DFT results

Formula	Space group	Method	Result
Pt3Sn4	R-3m	PBEsol + SOC	superconducting gap Δ 0.064 meV; London penetration depth λL 42 nm; SC coherence length (ξ) 1900 nm; phonon-enhanced Sommerfeld coefficient 8.4 mJ/(K² mol of formula units); D(EF) including both spins 0.35 per eV per atom; ħΩ_p 5.7 eV
La2Rh2Au	Cmmm	r²SCAN	superconducting gap Δ 0.24 meV; relative spread of SC gap values 120 %; London penetration depth λL 66 nm; SC coherence length (ξ) 260 nm; phonon-enhanced Sommerfeld coefficient 10 mJ/(K² mol of formula units); D(EF) including both spins 0.51 per eV per atom
Ti₅P₃	Pnma	PBEsol	superconducting gap Δ 0.41 meV; relative spread of SC gap values 35 %; London penetration depth λL 140 nm; SC coherence length (ξ) 57 nm; phonon-enhanced Sommerfeld coefficient 18 mJ/(K² mol of formula units); D(EF) including both spins 0.61 per eV per atom
Y3Ru2Ge3	Cmcm	r²SCAN	superconducting gap Δ 0.020 meV; London penetration depth λL 110 nm; SC coherence length (ξ) 2300 nm; phonon-enhanced Sommerfeld coefficient 11 mJ/(K² mol of formula units); D(EF) including both spins 0.41 per eV per atom; ħΩ_p 2.2 eV
Ni₂AuGe₄	R3̄m	r²SCAN	superconducting gap Δ 0.030 meV; London penetration depth λL 41 nm; SC coherence length (ξ) 3900 nm; phonon-enhanced Sommerfeld coefficient 7.5 mJ/(K² mol of formula units); D(EF) including both spins 0.33 per eV per atom; ħΩ_p 5.8 eV
TaNb₂Sn	P4₂/mmc	r²SCAN	superconducting gap Δ 2.6 meV; relative spread of SC gap values 38 %; London penetration depth λL 85 nm; SC coherence length (ξ) 9.4 nm; phonon-enhanced Sommerfeld coefficient 26 mJ/(K² mol of formula units); D(EF) including both spins 1.14 per eV per atom
B2 TiTc	-	r²SCAN	superconducting gap Δ 0.13 meV; London penetration depth λL 31 nm; SC coherence length (ξ) 710 nm; phonon-enhanced Sommerfeld coefficient 5.3 mJ/(K² mol of formula units); D(EF) including both spins 0.78 per eV per atom; ħΩ_p 7.7 eV
Ba₃Ga₂Al₃	P6₃/mmc	r²SCAN	superconducting gap Δ 0.29 meV; relative spread of SC gap values 22 %; London penetration depth λL 93 nm; SC coherence length (ξ) 180 nm; phonon-enhanced Sommerfeld coefficient 15 mJ/(K² mol of formula units); D(EF) including both spins 0.49 per eV per atom
SrCu₂Sn₂	C2/m	r²SCAN	superconducting gap Δ 0.027 meV; London penetration depth λL 47 nm; SC coherence length (ξ) 4100 nm; phonon-enhanced Sommerfeld coefficient 6.1 mJ/(K² mol of formula units); D(EF) including both spins 0.37 per eV per atom; ħΩ_p 4.9 eV
BaCuSn2	Cmcm	r²SCAN	superconducting gap Δ 0.076 meV; London penetration depth λL 57 nm; SC coherence length (ξ) 1200 nm; phonon-enhanced Sommerfeld coefficient 5.8 mJ/(K² mol of formula units); D(EF) including both spins 0.42 per eV per atom; ħΩ_p 4.2 eV
YCoGe₂	Cmcm	r²SCAN	superconducting gap Δ 0.045 meV; London penetration depth λL 50 nm; SC coherence length (ξ) 1900 nm; phonon-enhanced Sommerfeld coefficient 5.6 mJ/(K² mol of formula units); D(EF) including both spins 0.42 per eV per atom; ħΩ_p 4.6 eV
ZnIn₅S₈	F4̄3m	r²SCAN	superconducting gap Δ 0.18 meV; relative spread of SC gap values 45 %; London penetration depth λL 84 nm; SC coherence length (ξ) 460 nm; phonon-enhanced Sommerfeld coefficient 10 mJ/(K² mol of formula units); D(EF) including both spins 0.20 per eV per atom